{"formula": "Rb2ZnU2S6", "sg": "#12", "xc": "r²SCAN+rVV10", "Fermi-level density of states g(E_F) in the presence of SOC [per eV per atom]": 0.19}
{"formula": "Ga3O3(PO4)", "sg": "#160", "case": "zinc-for-gallium substitution (ZnGa), in the growth regime where the defect forms most readily", "xc": "r²SCAN with HSE06 band edges", "remark": "further charges may be stable", "defect formation energy with E_F halfway between the VBM and CBM [eV]": 1.12}
{"formula": "Ba2SrSi6O12N2", "sg": "#147", "xc": "r2SCAN", "bulk modulus B_0 [GPa]": 81}
{"formula": "ScAlRh2", "sg": "#225", "xc": "rev-vdW-DF2", "DOS near E_F (about ±0.2 eV) [states/eV per atom]": 0.150, "⟨v_F⟩ [10⁵ m/s]": 4.694}
{"formula": "Sr4PbTe5", "sg": "#139", "xc": "PBEsol", "softest optical mode frequency at q = 0 (negative if unstable) [cm^-1]": 21.14, "orientationally averaged electronic relative permittivity ε_r,∞": 8.957, "static refractive index n(0) averaged over directions": 2.993}
{"formula": "ordered Hg0.2Mg0.8O", "sg": "#139", "xc": "MACE-MPA-0 (machine-learned potential)", "softest optical mode frequency at q = 0 (negative if unstable) [cm^-1]": -110.0}
{"formula": "YMgNi17", "sg": "#160", "xc": "r2SCAN", "formation energy [eV/atom]": -0.06}
{"formula": "C28H38Br2Cu2N2P2PtS2", "sg": "#2", "xc": "r²SCAN+rVV10", "bulk modulus B_0 [GPa]": 11}
{"formula": "BaNbF6", "sg": "#166", "xc": "r²SCAN shifted to the HSE06 gap", "refractive index extrapolated to infinite wavelength": 1.58, "electronic contribution to the dielectric constant": 2.51, "optical constant n at 589 nm": 1.62, "long-wavelength refractive-index anisotropy": 0.030, "Δn at 589 nm": 0.022, "photon energy hν at the 1 per micron onset of direct absorption [eV]": 2.33}
{"formula": "YAm2TaO6", "sg": "P21/c", "xc": "r²SCAN shifted to the HSE06 gap", "refractive index n_a at 589 nm": 3.28, "real part of the refractive index for E ∥ b at 589 nm": 3.36, "index of refraction at 589 nm for light polarized perpendicular to the ab-plane": 3.35}
{"formula": "Pd5B2 (100) surface", "sg": "#15", "case": "terminated by a half layer of Pd, with Pd and B beneath", "xc": "r2SCAN", "surface formation energy [J m⁻²]": 1.58}
{"formula": "Ba2Ag3Ga", "sg": "#44", "xc": "r2SCAN", "elastic shear modulus [GPa]": 12.2, "E [GPa]": 33.1, "Poisson's coefficient ν": 0.35, "density [g/cm^3]": 6.23, "K [GPa]": 35.2, "A^U": 0.39}
{"formula": "cadmium thiogallate (CdGa2S4)", "xc": "r2SCAN", "remark": "signs depend on the cell's orientation", "ionic Pockels tensor component r41^ion [pm/V]": -0.86, "ionic Pockels tensor component r63^ion [pm/V]": -0.46, "ionic Pockels tensor component r13^ion [pm/V]": 0.09, "ionic Pockels tensor component r51^ion [pm/V]": 0.04}
{"formula": "CuCrO2", "sg": "#194", "case": "temperature: 300", "xc": "r²SCAN+U", "four-phonon scattering fraction for heat-carrying modes at room temperature from the Boltzmann transport equation with r2SCAN+U [%]": 14.3, "MFP above which phonons contribute half of κ_L at room temperature from the Boltzmann transport equation with r²SCAN+U [nm]": 119.8}
{"formula": "NpSb3S6", "sg": "#11", "xc": "r²SCAN+rVV10", "formation energy [eV/atom]": -0.77}
{"formula": "LuBi3O6", "sg": "#206", "xc": "an independent-particle absorption spectrum (r²SCAN, shifted to HSE06's gap)", "computed optical absorption edge minus bandgap [eV]": 0.07, "Δn at 589 nm": 0.000, "optical constant n at 589 nm": 2.48}
{"formula": "W2TiHf2N5", "sg": "#44", "xc": "PBEsol+DMFT", "largest long-lived d-shell local moment in the paramagnetic state [μB]": 0.083, "maximum equal-time d-shell moment [μB]": 1.445, "quasiparticle mass renormalization": 1.040}
{"formula": "Y2Cu5Zn5", "sg": "#47", "xc": "r2SCAN", "bulk modulus B_0 [GPa]": 108}
{"formula": "Sc3GaN", "sg": "#63", "xc": "r2SCAN", "plasma frequency [eV]": 2.47, "RMS Fermi velocity [×10⁵ m/s]": 2.91, "ρ_0λ product [×10⁻¹⁶ Ω m²]": 31.2, "minimum unscreened plasma frequency [eV]": 0.71, "largest principal value of ω_p [eV]": 4.08, "ρ × λ (best axis) [×10⁻¹⁶ Ω m²]": 13.1}
{"formula": "Ti4WAl3", "sg": "P4/mmm", "xc": "r2SCAN", "formation energy [eV/atom]": -0.33}
{"formula": "Sr2Sb2O5", "sg": "#62", "case": "at T = 300 K", "xc": "r2SCAN", "lattice heat conductivity [W/(m·K)]": 3.0, "isotopically pure κ_ph [W/(m·K)]": 3.0, "κ_L at 100 nm grain size [W/(m·K)]": 2.0, "thermal diffusivity of the lattice [mm²/s]": 1.6, "constant-volume volumetric heat capacity ρc_v [MJ/(m³ K)]": 1.89, "mode-heat-capacity-weighted average anharmonic linewidth as a percentage of frequency": 2.6}
{"formula": "HgSc4P4Te", "sg": "#160", "xc": "HSE06", "computed bandgap energy [eV]": 0.00}
{"formula": "CdSnO2", "sg": "I-42d", "xc": "r²SCAN+rVV10", "volume per atom [Å³ per atom]": 17.4}
{"formula": "Sr2Ir5Si4", "sg": "#69", "xc": "r2SCAN", "first-neighbor distance r(Ir–Si) [angstrom]": 2.38, "first-neighbor distance r(Sr–Si) [angstrom]": 3.29}
{"formula": "C12H10N2NiO4", "sg": "#15", "xc": "r²SCAN+rVV10", "hole effective mass along [100] [m₀]": 8.7, "m_h* along b [m₀]": 16, "hole effective mass along [001] [m₀]": 20}
{"formula": "CaTa2O6", "sg": "#162", "xc": "LDA", "second-order elastic constant C13 [GPa]": 68.36, "second-order elastic constant C33 [GPa]": 115.5, "second-order elastic constant C44 [GPa]": 50.58, "polycrystalline Poisson's ratio ν (Hill average)": 0.298, "speed of sound (longitudinal, polycrystalline) [km s⁻¹]": 5.255, "v_t (polycrystal) [km s⁻¹]": 2.819}
{"formula": "InSbTe2", "sg": "#160", "xc": "r²SCAN+rVV10", "formation energy [eV/atom]": -0.15}
{"formula": "BaSrPdSi", "sg": "#160", "xc": "r²SCAN+rVV10", "volume per atom [Å³ per atom]": 34.8}
{"formula": "NaLiBrCl", "sg": "#160", "xc": "r2SCAN", "density [g/cm^3]": 2.82, "formation energy ΔE_cp relative to the most competing phases [meV/atom]": 31, "cohesive energy E_c [eV/atom]": 3.23}
{"formula": "CaY2GaO", "sg": "#123", "xc": "r2SCAN", "elastic shear modulus [GPa]": 57.8, "E [GPa]": 140, "Poisson's coefficient ν": 0.21, "density [g/cm^3]": 4.86, "K [GPa]": 80.1, "A^U": 0.04}
{"formula": "Ba4IrO6", "sg": "#167", "xc": "r²SCAN shifted to the HSE06 gap", "refractive index extrapolated to infinite wavelength": 2.22, "electronic contribution to the dielectric constant": 4.91, "optical constant n at 589 nm": 1.97, "long-wavelength refractive-index anisotropy": 0.113, "Δn at 589 nm": 0.305, "photon energy hν at the 1 per micron onset of direct absorption [eV]": 1.57}
{"formula": "CaCdSn", "sg": "#186", "xc": "r2SCAN", "volume per atom [Å³ per atom]": 26.5}